β-TaON; DFT-r2SCAN; density: 10.95 g/cm³; energy above competing phases: -53 meV/atom; cohesive energy: 7.37 eV/atom
BiSb<sub>3</sub>S<sub>6</sub> (Pmc2<sub>1</sub>, orthorhombic); r²SCAN+D4; density: 5.11 g/cm³; energy above competing phases: 4 meV/atom
Cu<sub>2</sub>Pd<sub>3</sub>MoH (Pmm2, orthorhombic); DFT-r2SCAN; density: 10.42 g/cm³; cohesive energy: 4.04 eV/atom; states at Fermi level: 0.501 per eV per atom
Ba2Sr3Ge3 (I4cm); DFT-r2SCAN; density: 4.47 g/cm³; cohesive energy: 3.29 eV/atom; states at Fermi level: 0.123 per eV per atom
YNi2GeP (I4mm); DFT-r2SCAN; density: 6.92 g/cm³; energy above competing phases: 4 meV/atom; cohesive energy: 5.06 eV/atom; states at Fermi level: 0.42 per eV per atom
PbTl<sub>2</sub>S<sub>2</sub> (P-3m1, trigonal); optB86b-vdW; density: 7.77 g/cm³; energy above competing phases: 4 meV/atom
FeCo<sub>3</sub>K<sub>4</sub>O<sub>8</sub> (P-4, tetragonal); r²SCAN+U; density: 3.58 g/cm³; energy above competing phases: 13 meV/atom
rocksalt ZrN; DFT-PBE; density: 7.21 g/cm³; energy above competing phases: -243 meV/atom; cohesive energy: 7.47 eV/atom; states at Fermi level: 0.34 per eV per atom [experimental value: density 7.09 g/cm³ (fcc), cohesive energy 7.52 eV per atom (NaCl type)]
Mn2CrTi2N5 (Cm); r²SCAN+rVV10; density: 5.32 g/cm³; energy above competing phases: 52 meV/atom; cohesive energy: 5.66 eV/atom
Be<sub>2</sub>NiCo (P4/mmm, tetragonal); DFT-r2SCAN; density: 6.59 g/cm³; energy above competing phases: -1 meV/atom; cohesive energy: 4.59 eV/atom; states at Fermi level: 0.39 per eV per atom
CaLi<sub>2</sub> (Fd-3m, cubic); DFT-r2SCAN; density: 1.05 g/cm³; energy above competing phases: -18 meV/atom; cohesive energy: 1.77 eV/atom; states at Fermi level: 0.72 per eV per atom
RbNaMn2O4 (C2/m); r²SCAN+U+rVV10; density: 4.80 g/cm³; energy above competing phases: 49 meV/atom
Ce<sub>2</sub>CsAs<sub>3</sub> (P-3m1, trigonal); r²SCAN+rVV10; density: 5.66 g/cm³; cohesive energy: 4.31 eV/atom
CaCsPO<sub>4</sub> (P6<sub>3</sub>, hexagonal); r²SCAN+rVV10; density: 3.38 g/cm³; energy above competing phases: 70 meV/atom; cohesive energy: 5.40 eV/atom
Ru<sub>3</sub>MgLa<sub>2</sub> (P6<sub>3</sub>/mmc, hexagonal); DFT-r2SCAN; density: 8.39 g/cm³; energy above competing phases: 83 meV/atom; cohesive energy: 4.86 eV/atom; states at Fermi level: 0.66 per eV per atom
CsAgLaBrCl4 (Ima2); r²SCAN+rVV10; density: 4.37 g/cm³; cohesive energy: 3.96 eV/atom
AgGeSb<sub>2</sub>Te<sub>5</sub> (P3m1, trigonal); r²SCAN+rVV10; density: 6.69 g/cm³; cohesive energy: 2.85 eV/atom; states at Fermi level: 0.276 per eV per atom
RhNiY<sub>2</sub>I (P-6m2, hexagonal); r²SCAN+rVV10; density: 6.51 g/cm³; energy above competing phases: 75 meV/atom; cohesive energy: 5.02 eV/atom; states at Fermi level: 0.67 per eV per atom
A15 V<sub>3</sub>Si (Pm-3n, cubic), no spin; DFT-r2SCAN; density: 5.87 g/cm³; cohesive energy: 5.18 eV/atom; states at Fermi level: 1.75 per eV per atom [experimental value: V3Si (A15, Pm-3n): density 5.67 g/cm³ (fast-neutron irradiated, hydrostatic weighing)]
HgCsBrCl<sub>2</sub> (P4/mbm, tetragonal); r²SCAN+rVV10; density: 5.05 g/cm³; energy above competing phases: 9 meV/atom; cohesive energy: 2.51 eV/atom
Li<sub>2</sub>GeN<sub>2</sub> (I-42d, tetragonal); DFT-r2SCAN; density: 3.82 g/cm³; cohesive energy: 3.89 eV/atom
CdTlLiO<sub>3</sub> (Imm2, orthorhombic); DFT-r2SCAN; density: 8.32 g/cm³; cohesive energy: 3.45 eV/atom
RuIr<sub>2</sub>Si (Pnma, orthorhombic); DFT-r2SCAN; density: 15.70 g/cm³; energy above competing phases: 145 meV/atom; cohesive energy: 6.60 eV/atom; states at Fermi level: 0.70 per eV per atom
ScKCl<sub>2</sub>F<sub>2</sub> (P4/mmm, tetragonal); DFT-r2SCAN; density: 2.37 g/cm³
PtOF2 (P21/m); r²SCAN+D4; density: 8.21 g/cm³
AuKBr<sub>3</sub>Cl (P-1, triclinic); r²SCAN+rVV10; density: 4.75 g/cm³; cohesive energy: 2.67 eV/atom [experimental value: AuKBr3Cl (phase not stated): density 4.57 g/cm³ (pycnometry)]
Ag5Fe3Ga2S10 (Pm); DFT-r2SCAN; density: 4.60 g/cm³; energy above competing phases: 27 meV/atom; cohesive energy: 3.67 eV/atom
LaScSb (I4/mmm); r²SCAN+rVV10; density: 5.91 g/cm³; energy above competing phases: -33 meV/atom; cohesive energy: 4.79 eV/atom
HgCs<sub>2</sub>S<sub>2</sub> (Pbam, orthorhombic); r²SCAN+rVV10; density: 4.86 g/cm³; energy above competing phases: -57 meV/atom; cohesive energy: 2.74 eV/atom
BiEu<sub>2</sub>O<sub>4</sub>Cl (P4mm, tetragonal); r²SCAN+rVV10; density: 7.57 g/cm³; energy above competing phases: 20 meV/atom; cohesive energy: 5.10 eV/atom; states at Fermi level: 0.18 per eV per atom
GaTiRh<sub>2</sub> (Fm-3m, cubic); r²SCANh; density: 9.64 g/cm³
Ga<sub>4</sub>Ti<sub>2</sub>Ca (I4/mmm, tetragonal); DFT-PBE; density: 5.43 g/cm³; energy above competing phases: 55 meV/atom; cohesive energy: 3.72 eV/atom; states at Fermi level: 0.86 per eV per atom